compound & symmetry & system & functional & remark & result \\
\hline
cubic HfRuIrGa & F$\bar{4}$3m & at 600 K & DFT-r2SCAN & - & median free path ℓ of the phonons that carry heat 13 nm; median group velocity of heat-carrying phonons 2.1 km s⁻¹; median heat-carrier lifetime 6.7 ps \\
tetragonal AgIn$_2$Sn & P4/mmm & - & DFT-r2SCAN & - & principal component of the electric field gradient at the silver site 0.20 ×10²¹ V/m²; EFG asymmetry (Ag) 0.00; principal component of the electric field gradient at the indium site 0.78 ×10²¹ V/m²; EFG asymmetry (In) 0.00; magnitude of the In quadrupole coupling constant 14.5 MHz; highest In NQR frequency 2.42 MHz \\
monoclinic ordered Ba$_{0.5}$Ca$_{0.5}$Br$_2$ & P2/c & - & DFT-r2SCAN & - & r2SCAN band gap without spin-orbit coupling 5.24 eV \\
tetragonal YPd$_2$Zn$_4$ & P4$_2$/mnm & - & DFT-PBEsol & - & C33 181.5 GPa; C44 24.69 GPa; Poisson's ratio from the Hill-averaged bulk and shear moduli 0.379; v$_L$ (polycrystal) 4.333 km s⁻¹; polycrystalline transverse sound velocity 1.912 km s⁻¹; Θ$_D$ (elastic) 253.6 K \\
monoclinic LiBa$_3$Zn$_4$ScSi$_4$TeO$_{20}$ & C2 & - & DFT-r2SCAN & - & G 46 GPa; Young's modulus 119 GPa \\
monoclinic FeSiB & C2/m & - & DFT-r2SCAN & - & single-crystal elastic constant C44 161 GPa; single-crystal elastic constant C55 174 GPa; single-crystal elastic constant C66 188 GPa; single-crystal elastic constant C15 44.3 GPa; single-crystal elastic constant C25 -42.0 GPa; single-crystal elastic constant C35 50.0 GPa \\
tetragonal CaHI (calcium hydride iodide) & P4/nmm & at 600 K & r2SCAN+rVV10 & - & intragranular κ$_{lat}$ along the a axis (grain size 100 nm) 1.9 W/(m·K); lattice contribution to the thermal conductivity along b within one grain of size 100 nm 1.9 W/(m·K); c-axis κ$_{ph}$ within one 100 nm crystallite 0.33 W/(m·K) \\
cubic RbVBr$_6$ & F$\bar{4}$3m & +1.5% uniaxial strain along [001] & DFT-HSE06 & - & ρ 3.430 g/cm3; mean nearest-neighbor separation 2.583 Å; minimum first-shell distance around V 2.417 Å; d$_{max}$ from V to its first coordination shell 2.423 Å \\
tetragonal Na$_2$NiNpO$_6$ & I4/mmm & - & r2SCAN+U & - & energy above the hull (EAH) 153 meV per atom; ρ 5.97 g/cm3 \\
tetragonal Sc$_2$Mg$_2$Ag$_2$AuTl & P$\bar{4}$m2 & - & DFT-r2SCAN & - & color coordinate L* 71; CIE a* 8; CIELAB b* (+ yellow, − blue) -1; colour coordinate C* (CIELAB) 8 \\
Pb(SH)Br & C2/m & - & r2SCAN+rVV10 & - & effective mass of electrons at an angle of 5° to [10$\bar{1}$] 0.38 m_e; electron effective mass along [010] 0.40 m_e; m$_e$* (21° from c*) 2.6 m_e \\
orthorhombic Cs$_2$AgVSe$_4$ & Fddd & elements: metals & r2SCAN+rVV10 & another defect is cheaper & minimum swap energy ΔE$_{swap}$ over pairs of unlike atoms 1.79 eV \\
monoclinic Ba$_4$RhAsBrCl & P2/m & - & DFT-r2SCAN & - & lowest optical phonon frequency at Γ (imaginary shown as negative) 26.50 cm^-1 \\
monoclinic Au$_8$Zn$_2$Ga & C2/m & - & DFT-r2SCAN & - & single-crystal elastic constant C46 1.9 GPa \\
orthorhombic V$_2$MoRu$_5$ & Fmm2 & - & DFT-r2SCAN & - & heat of formation -0.11 eV per atom \\
amorphous Ge2As3Se5 & - & - & r2SCAN+rVV10 & a learned potential made the glass; this method failed its lab check; its conductivities tend to be low & 100 K thermal conductivity by the Allen-Feldman (AF) method 0.136 W/(m·K); 150 K thermal conductivity by the Allen-Feldman (AF) method 0.145 W/(m·K); 200 K thermal conductivity by the Allen-Feldman (AF) method 0.148 W/(m·K); 250 K thermal conductivity by the Allen-Feldman (AF) method 0.150 W/(m·K); 400 K thermal conductivity by the Allen-Feldman (AF) method 0.153 W/(m·K); 500 K thermal conductivity by the Allen-Feldman (AF) method 0.153 W/(m·K) \\